Calculated properties

r2SCAN+U predicts that FeV$_2$O$_4$ (I4$_1$/a, No. 88) has a phonon contribution to the entropy (T = 50 K) of 5.6 J/(mol K), a phonon contribution to the entropy (T = 100 K) of 24.5 J/(mol K), a phonon contribution to the entropy (T = 200 K) of 74.9 J/(mol K), a phonon contribution to the entropy (T = 298 K) of 122.5 J/(mol K), a phonon contribution to the entropy (T = 600 K) of 227.5 J/(mol K) and a phonon contribution to the entropy (T = 1000 K) of 312.2 J/(mol K). In the lab, FeV2O4 (Fd-3m) shows a standard entropy of 37.5 cal/(mol K) (298 K).